{"formula": "GaP/Al₀.₆₈₇₅In₀.₃₁₂₅P heterostructure, coherently strained to (001)-oriented GaP", "xc": "HSE06 + SOC", "electron barrier from the first layer into the second [eV]": -0.452, "hole barrier from the first layer into the second [eV]": 0.217, "calculated first layer's gap [eV]": 2.218, "calculated second layer's gap [eV]": 1.983}
{"formula": "InGa3P2Sb2", "sg": "I-4m2", "xc": "PBEsol", "energy relative to the Cmm2 order [meV/atom]": 12.76}
{"formula": "BaMn2(P2O7)2", "sg": "P-1", "xc": "r²SCAN+U", "elastic constant (C24) [GPa]": 3.6, "elastic constant (C25) [GPa]": 1.5, "elastic constant (C26) [GPa]": -21.4, "elastic constant (C34) [GPa]": 3.6, "elastic constant (C35) [GPa]": 1.4, "elastic constant (C36) [GPa]": -8.2}
{"formula": "rhombohedral Co₃Ta₂Zn₂", "sg": "No. 166", "xc": "r2SCAN", "mean Bader basin volume (Ta) [Å³]": 14.2, "mean Bader basin volume (Co) [Å³]": 13.5, "mean Bader basin volume (Zn) [Å³]": 14.3}
{"formula": "a-Hf₀.₅₄Si₀.₄₆O₀.₈N₀.₈", "xc": "r²SCAN+rVV10", "remark": "a learned potential made the glass", "harmonic heat capacity (100 K) [J/(g K)]": 0.125, "harmonic heat capacity (150 K) [J/(g K)]": 0.189, "harmonic heat capacity (200 K) [J/(g K)]": 0.243, "harmonic heat capacity (250 K) [J/(g K)]": 0.288, "harmonic heat capacity (300 K) [J/(g K)]": 0.324, "harmonic heat capacity (400 K) [J/(g K)]": 0.375}
{"formula": "SrAg2P2", "sg": "I4/mmm", "xc": "r2SCAN", "mean Bader charge (Sr) [e]": 1.46, "mean Bader charge (Ag) [e]": 0.04, "mean Bader charge (P) [e]": -0.77}
{"formula": "orthorhombic GeMoPt₂Si₂", "sg": "No. 26", "xc": "r2SCAN", "states at Fermi level with spin-orbit coupling [per eV per atom]": 0.20}
{"formula": "monoclinic calcium hexafluorotitanate", "sg": "No. 12", "case": "(100)-oriented surface, 8.2-Å-thick slab", "xc": "HSE06", "surface ionization energy [eV]": 11.15}
{"formula": "tetragonal CuMoNb₂", "sg": "No. 123", "xc": "WC", "density of states within about 0.4 eV of the Fermi level [states/eV per atom]": 0.781}
{"formula": "cubic perovskite BaNbO3", "sg": "Pm-3m", "case": "(100) surface", "xc": "r2SCAN", "work function [eV]": 1.83}
{"formula": "triclinic ThV₂O₇·2H₂O", "sg": "No. 2", "xc": "r2SCAN", "elastic constant (C45) [GPa]": -5.2, "elastic constant (C46) [GPa]": 0.9, "elastic constant (C56) [GPa]": 3.4}
{"formula": "cubic Si (100) covered by tetragonal Zn₃P₂ (100), coincidence cell 2", "xc": "r²SCAN+rVV10 with HSE06 band edges", "valence offset (film less substrate) [eV]": 0.231, "conduction offset (film less substrate) [eV]": 0.286}